- NiPt4Cu (#123): r2SCAN meta-GGA E_hull 16 meV atom⁻¹, cohesion energy 5.34 eV atom⁻¹, DOS at the Fermi level 0.67 per eV per atom, unenhanced Sommerfeld coefficient γ 9.42 mJ/(mol K²), mass per unit volume 17.89 g/cm³, formation energy per atom including spin-orbit coupling -0.112 eV atom⁻¹